Rh2P(111) (Fm-3m) deposited on Bi2O2Se(101) (I4/mmm); r²SCAN+rVV10; shortest distance across: 2.40 Å
LaTe(100) (Fm-3m) deposited on Ba2HfS4(001) (I4/mmm); r²SCAN+rVV10; shortest distance across: 2.94 Å; interface dipole: 0.466 eV
Im-3m Mo(111) on Pnma BaSi2O5(100); r²SCAN+rVV10; shortest distance across: 2.23 Å; interface dipole: 3.17 eV
Tm(0001) (P63/mmc) deposited on Y2O3(110) (Ia-3); r²SCAN+rVV10; shortest distance across: 2.11 Å; interface dipole: 2.44 eV